Simulation summary

| Crystal | Symmetry | Method | Result |
|---|---|---|---|
| In2AsSb | P-4m2 | r2SCAN+D3(BJ) | conventional cell volume 125.4 Å³; number of atoms in the cell 4 |
| GeSc2HfO6 | P-6m2, no. 187 | r2SCAN meta-GGA | conventional cell volume 125.8 Å³; number of formula units Z 1; volume per atom 12.58 Å³ |
| wurtzite Si0.5Ge0.5 | P6_3mc, no. 186 | GFN1-xTB (tight binding) | conventional cell volume 92.63 Å³; number of atoms in the cell 4 |
| LiPd2Sb | Fm-3m, no. 225 | GGA-PBEsol | conventional cell volume (16 atoms) 247.8 Å³ |
| Mn2Ir3Pt3B2 | P4mm | r2SCAN meta-GGA | conventional cell volume (Z = 1) 140.3 Å³; volume per atom 14.03 Å³ |
| Ba3MoOSe4 | P-1 | r2SCAN meta-GGA | conventional cell volume 2182 Å³; number of atoms in the cell 72 |
| Zn3InAlO6 | R3m, no. 160 | DFT-LDA | conventional cell volume (hexagonal axes, Z = 3) 367.7 Å³; volume per atom 11.14 Å³ |
| Lu2Re2C3 | C2/m | SevenNet-l3i5 (machine-learned potential) | conventional cell volume 189.7 Å³; number of atoms in the cell 14; volume per atom 13.55 Å³ |